DFT results

- trigonal Sn2GeSe3 (P3m1), -1.6% isotropic strain within the (11-20) plane: MACE-MPA-0 (machine-learned potential) (remark: doubtful) energy relative to the unstrained cell 3.574 meV/atom, mean in-plane stress, positive in tension -1.402 GPa
- rhombohedral V2NbTaPbO11 (R3m), -2% isotropic strain within the (0001) plane: PET-MAD-S 1.6 (machine-learned potential) energy relative to the unstrained cell 7.487 meV/atom, mean in-plane stress, positive in tension -3.927 GPa
- orthorhombic Be4Te3Se (Amm2), +1% isotropic strain within the (010) plane: SCAN+rVV10 energy relative to the unstrained cell 1.423 meV/atom, mean in-plane stress, positive in tension 1.008 GPa
- 10H-ZnS (P63mc), -1.6% biaxial strain in the (0001) plane: DFT-r2SCAN energy relative to the unstrained cell 5.187 meV/atom, mean in-plane stress, positive in tension -2.706 GPa
- rhombohedral Cd2SSe (R-3m), [1-100], [11-20] shear strain component = +3%: DFT-PBEsol energy relative to the unstrained cell 1.742 meV/atom, shear stress 0.910 GPa
- tetragonal Mo5Ge3 (I4/mcm), [100], [001] shear strain component = +1.5%: PET-OMat-S (machine-learned potential) energy relative to the unstrained cell 0.797 meV/atom, shear stress 1.121 GPa
- cubic YbKBr3 (Pm-3m), +1.5% isotropic strain within the (111) plane: DFT-PBEsol (remark: doubtful: two programs disagree under PBEsol) energy relative to the unstrained cell 1.386 meV/atom
- rhombohedral In4HgSb4Se (R3m), under uniaxial strain of +1.6% in the [11-20] direction: PET-OMat-S (machine-learned potential) energy relative to the unstrained cell 1.202 meV/atom, uniaxial stress, positive in tension 0.684 GPa
- tetragonal AlInP2 (P-4m2), -1.5% isotropic strain within the (100) plane: GFN1-xTB (tight binding) energy relative to the unstrained cell 3.974 meV/atom, mean in-plane stress, positive in tension -1.796 GPa
- PbBrI (P21/m), +2% biaxial strain in the (100) plane: r2SCAN+rVV10 energy relative to the unstrained cell 2.550 meV/atom, mean in-plane stress, positive in tension 0.512 GPa
- tetragonal BeZnSe2 (I-42d), [110], [001] shear strain component = +4.5%: CHGNet 0.3.0 (machine-learned potential) energy relative to the unstrained cell 2.985 meV/atom, shear stress 1.096 GPa
- cubic Ag (Fm-3m), +1.5% isotropic strain within the (110) plane: EAM (force field) energy relative to the unstrained cell 4.138 meV/atom, mean in-plane stress, positive in tension 2.542 GPa